Formula  Symmetry  Functional  Result
LaYC4  C2/m  DFT (r2SCAN)  imaginary part of the dielectric constant due to interband transitions at 0.5 eV 21; imaginary part of the dielectric constant due to interband transitions at 0.75 eV 5.6; imaginary part of the dielectric constant due to interband transitions at 1 eV 2.5; imaginary part of the dielectric constant due to interband transitions at 1.25 eV 1.5; imaginary part of the dielectric constant due to interband transitions at 1.5 eV 1.0; imaginary part of the dielectric constant due to interband transitions at 2 eV 0.67
MgRh6Ga5  Immm  DFT (r2SCAN)  imaginary part of the dielectric constant due to interband transitions at 0.5 eV 21; imaginary part of the dielectric constant due to interband transitions at 0.75 eV 16; imaginary part of the dielectric constant due to interband transitions at 1 eV 21; imaginary part of the dielectric constant due to interband transitions at 1.25 eV 22; imaginary part of the dielectric constant due to interband transitions at 1.5 eV 20; imaginary part of the dielectric constant due to interband transitions at 2 eV 16
YFe  P6_3/mmc  r2SCAN+rVV10  imaginary part of the dielectric constant due to interband transitions at 3 eV 13; imaginary part of the dielectric constant due to interband transitions at 5 eV 6.1
Mg3Sn5  P4/mmm  DFT (r2SCAN)  imaginary part of the dielectric constant due to interband transitions at 0.5 eV 140; imaginary part of the dielectric constant due to interband transitions at 0.75 eV 76; imaginary part of the dielectric constant due to interband transitions at 1 eV 63; imaginary part of the dielectric constant due to interband transitions at 1.25 eV 39; imaginary part of the dielectric constant due to interband transitions at 1.5 eV 31; imaginary part of the dielectric constant due to interband transitions at 2 eV 19
La2Au3Al4Si2  Cmmm  DFT (r2SCAN)  imaginary part of the dielectric constant due to interband transitions at 0.5 eV 48; imaginary part of the dielectric constant due to interband transitions at 0.75 eV 41; imaginary part of the dielectric constant due to interband transitions at 1 eV 31; imaginary part of the dielectric constant due to interband transitions at 1.25 eV 28; imaginary part of the dielectric constant due to interband transitions at 1.5 eV 20; imaginary part of the dielectric constant due to interband transitions at 2 eV 14
V6Ga2Al  P-1  DFT (r2SCAN)  imaginary part of the dielectric constant due to interband transitions at 0.5 eV 72; imaginary part of the dielectric constant due to interband transitions at 0.75 eV 49; imaginary part of the dielectric constant due to interband transitions at 1 eV 41; imaginary part of the dielectric constant due to interband transitions at 1.25 eV 34; imaginary part of the dielectric constant due to interband transitions at 1.5 eV 31; imaginary part of the dielectric constant due to interband transitions at 2 eV 24
Cu2BS3  Cmc2_1  DFT (r2SCAN)  imaginary part of the dielectric constant due to interband transitions at 3 eV 0.06; imaginary part of the dielectric constant due to interband transitions at 5 eV 7.1
La2RuAg  Fm-3m  DFT (r2SCAN)  imaginary part of the dielectric constant due to interband transitions at 3 eV 18; imaginary part of the dielectric constant due to interband transitions at 5 eV 7.0
LiYPtGe2  I-4m2  DFT (r2SCAN)  imaginary part of the dielectric constant due to interband transitions at 3 eV 11; imaginary part of the dielectric constant due to interband transitions at 5 eV 8.3
Pt7Ag5  Pmm2  DFT (r2SCAN)  imaginary part of the dielectric constant due to interband transitions at 0.5 eV 142; imaginary part of the dielectric constant due to interband transitions at 0.75 eV 72; imaginary part of the dielectric constant due to interband transitions at 1 eV 48; imaginary part of the dielectric constant due to interband transitions at 1.25 eV 35; imaginary part of the dielectric constant due to interband transitions at 1.5 eV 26; imaginary part of the dielectric constant due to interband transitions at 2 eV 17
CoInSn3  C2/m  DFT (r2SCAN)  imaginary part of the dielectric constant due to interband transitions at 0.5 eV 57; imaginary part of the dielectric constant due to interband transitions at 0.75 eV 46; imaginary part of the dielectric constant due to interband transitions at 1 eV 43; imaginary part of the dielectric constant due to interband transitions at 1.25 eV 42; imaginary part of the dielectric constant due to interband transitions at 1.5 eV 48; imaginary part of the dielectric constant due to interband transitions at 2 eV 44
CoAl4  Cmmm  DFT (r2SCAN)  imaginary part of the dielectric constant due to interband transitions at 3 eV 20; imaginary part of the dielectric constant due to interband transitions at 5 eV 8.4
BaMg4In2  P4_2/mnm  DFT (r2SCAN)  imaginary part of the dielectric constant due to interband transitions at 0.5 eV 99; imaginary part of the dielectric constant due to interband transitions at 0.75 eV 60; imaginary part of the dielectric constant due to interband transitions at 1 eV 40; imaginary part of the dielectric constant due to interband transitions at 1.25 eV 38; imaginary part of the dielectric constant due to interband transitions at 1.5 eV 29; imaginary part of the dielectric constant due to interband transitions at 2 eV 21
TiTe2  P6_3mc  r2SCAN+rVV10  imaginary part of the dielectric constant due to interband transitions at 0.5 eV 10; imaginary part of the dielectric constant due to interband transitions at 0.75 eV 24; imaginary part of the dielectric constant due to interband transitions at 1 eV 29; imaginary part of the dielectric constant due to interband transitions at 1.25 eV 18; imaginary part of the dielectric constant due to interband transitions at 1.5 eV 8.9; imaginary part of the dielectric constant due to interband transitions at 2 eV 6.4
RuBiAs  P2_1/c  DFT (r2SCAN)  imaginary part of the dielectric constant due to interband transitions at 3 eV 21; imaginary part of the dielectric constant due to interband transitions at 5 eV 10
ordered Sr0.5Ca0.5Al  Cmcm  DFT (r2SCAN)  imaginary part of the dielectric constant due to interband transitions at 0.5 eV 52; imaginary part of the dielectric constant due to interband transitions at 0.75 eV 26; imaginary part of the dielectric constant due to interband transitions at 1 eV 14; imaginary part of the dielectric constant due to interband transitions at 1.25 eV 15; imaginary part of the dielectric constant due to interband transitions at 1.5 eV 12; imaginary part of the dielectric constant due to interband transitions at 2 eV 16
Sm3Ga  Pm-3m  DFT (r2SCAN)  imaginary part of the dielectric constant due to interband transitions at 0.5 eV 13; imaginary part of the dielectric constant due to interband transitions at 0.75 eV 36; imaginary part of the dielectric constant due to interband transitions at 1 eV 31; imaginary part of the dielectric constant due to interband transitions at 1.25 eV 28; imaginary part of the dielectric constant due to interband transitions at 1.5 eV 37; imaginary part of the dielectric constant due to interband transitions at 2 eV 28
Ca2MgIn5  I4/mmm  DFT (r2SCAN)  imaginary part of the dielectric constant due to interband transitions at 0.5 eV 79; imaginary part of the dielectric constant due to interband transitions at 0.75 eV 74; imaginary part of the dielectric constant due to interband transitions at 1 eV 67; imaginary part of the dielectric constant due to interband transitions at 1.25 eV 49; imaginary part of the dielectric constant due to interband transitions at 1.5 eV 33; imaginary part of the dielectric constant due to interband transitions at 2 eV 15
Ti5Ru4Pd  P4/mmm  DFT (r2SCAN)  imaginary part of the dielectric constant due to interband transitions at 3 eV 26; imaginary part of the dielectric constant due to interband transitions at 5 eV 13
Ba2PdPtCu6  R-3m  DFT (r2SCAN)  imaginary part of the dielectric constant due to interband transitions at 0.5 eV 31; imaginary part of the dielectric constant due to interband transitions at 0.75 eV 29; imaginary part of the dielectric constant due to interband transitions at 1 eV 34; imaginary part of the dielectric constant due to interband transitions at 1.25 eV 35; imaginary part of the dielectric constant due to interband transitions at 1.5 eV 26; imaginary part of the dielectric constant due to interband transitions at 2 eV 18
Co4Zn5  I4/mmm  DFT (r2SCAN)  imaginary part of the dielectric constant due to interband transitions at 3 eV 15; imaginary part of the dielectric constant due to interband transitions at 5 eV 10
NiPtZn6  Fmmm  DFT (r2SCAN)  imaginary part of the dielectric constant due to interband transitions at 0.5 eV 58; imaginary part of the dielectric constant due to interband transitions at 0.75 eV 50; imaginary part of the dielectric constant due to interband transitions at 1 eV 36; imaginary part of the dielectric constant due to interband transitions at 1.25 eV 25; imaginary part of the dielectric constant due to interband transitions at 1.5 eV 19; imaginary part of the dielectric constant due to interband transitions at 2 eV 17
Sc3RuRh2Si3  Amm2  DFT (r2SCAN)  imaginary part of the dielectric constant due to interband transitions at 0.5 eV 9.2; imaginary part of the dielectric constant due to interband transitions at 0.75 eV 19; imaginary part of the dielectric constant due to interband transitions at 1 eV 22; imaginary part of the dielectric constant due to interband transitions at 1.25 eV 24; imaginary part of the dielectric constant due to interband transitions at 1.5 eV 23; imaginary part of the dielectric constant due to interband transitions at 2 eV 13
TiTa2W8  C2/m  DFT (r2SCAN)  imaginary part of the dielectric constant due to interband transitions at 3 eV 19; imaginary part of the dielectric constant due to interband transitions at 5 eV 19